At the r2SCAN level, Ag$_2$TiV$_2$S$_6$ (C2/m) shows a number of 3p electrons per sulfur atom in filled states of 4.7 and a normalized first moment of the occupied S 3p projected density of states about the VBM of -3.55 eV.